DFT results

Q: What does DFT (r2SCAN) give for La2CoRh2Ni in C2/m (+1.6% uniaxial strain along [010]) (remark: without LO-TO splitting)?
A: The ω_max(Γ) is 234 1/cm.

Task: estimate the r²SCAN with HSE06 band edges result for a native Ga interstitial (Gaᵢ) in CuPt-ordered InGaP₂ in R3m (Δμ at the growth limit of lowest defect ΔHf) (remark: further charges may be stable).
Answer: energy of defect formation with the Fermi level at the gap centre 2.98 eV

Task: estimate the DFT (r2SCAN) result for a neutral missing O atom (V_{O}) in GaNb₃O₉ in Pmc2₁ (in the oxygen-rich limit).
Answer: E_form 4.16 eV

Q: What does DFT (r2SCAN) give for LaCoGa2 in Cmcm (remark: metallic, and in good metals electrons carry most of the heat)?
A: The Pugh's ductility index (B/G) is 2.82, the longitudinal elastic wave velocity (vl) is 3.97 km/s, the transverse sound velocity is 1.95 km/s, the mean sound velocity vm is 2.19 km/s, the Debye temperature θD is 245 K and the minimal lattice thermal conductivity (k_min) is 0.62 W m⁻¹ K⁻¹.

Q: What does r²SCAN+rVV10 give for Ba₂ZnSi₂S₇ in C2/c (at a temperature of 600 K)?
A: The median heat-carrier MFP is 29 nm, the κ-weighted median phonon speed is 2.3 km/s and the median relaxation time τ of the heat carriers is 11 ps.

Q: What does rev-vdW-DF2 give for Pt₂SSe₂Te in P3m1?
A: The DOS within ~0.2 eV of EF is 0.225 states/eV per atom.

Task: estimate the r²SCAN+rVV10 result for C₃₀H₂₂Cl₂CuN₂O₁₂ in P1̄.
Answer: VB1–VB2 splitting in the spin channel of the VBM 0.44 eV and energy offset to the valence-band maximum of the other spin channel 0.08 eV

Task: estimate the DFT (r2SCAN) result for Y₂Au₅Al₈Si₂ in Cmmm.
Answer: shear modulus μ 46.3 GPa, elastic modulus (E) 123 GPa, Poisson coefficient 0.32, ρ_calc 7.49 g/cm^3, hydrostatic bulk modulus 114 GPa and elastic anisotropy (universal index) 0.29

Task: estimate the DFT (r2SCAN) result for the (010) surface of HfPo2O6 in Immm.
Answer: surface energy γ 0.70 J m⁻²

Q: What does DFT (r2SCAN) give for Pd7AsP2 in I4/mmm?
A: The shear modulus μ is 27.9 GPa, the elastic modulus (E) is 79.2 GPa, the Poisson coefficient is 0.42, the ρ_calc is 9.61 g/cm^3, the hydrostatic bulk modulus is 164 GPa and the elastic anisotropy (universal index) is 6.2.

Task: estimate the mBEEF result for Na₃TeF in Pm3̄m (biaxial ε∥ = -0.8%, (001) plane).
Answer: theoretical E_gap 3.35 eV

Task: estimate the DFT (r2SCAN) result for WFe2Pt in I-4m2.
Answer: R at λ = 450 nm 57 %, R at λ = 550 nm 55 %, R at λ = 633 nm 56 % and R at λ = 650 nm 55 %

Task: estimate the DFT (r2SCAN) result for NbVAl₂ in P4/mmm.
Answer: Im ε_inter at ħω = 0.5 eV 61, Im ε_inter at ħω = 0.75 eV 62, Im ε_inter at ħω = 1 eV 44, Im ε_inter at ħω = 1.25 eV 43, Im ε_inter at ħω = 1.5 eV 34 and Im ε_inter at ħω = 2 eV 20

Q: What does r²SCAN+rVV10 give for wurtzite CdTe in P6₃mc?
A: The incompressibility is 42 GPa.
Experimentally, CdTe (zincblende, F-43m) has a bulk modulus of 42.4 GPa.

Q: What does DFT (r2SCAN) give for La₂YSn₂ in P4/mbm?
A: The Sn-site Vzz is 15.9 ×10²¹ V/m² and the tin electric field gradient (EFG) asymmetry parameter is 0.05.

Task: estimate the DFT (r2SCAN) result for GaSi64 in P-43m.
Answer: closest Si–Si contact distance 2.35 Å and closest Ga–Si contact distance 2.49 Å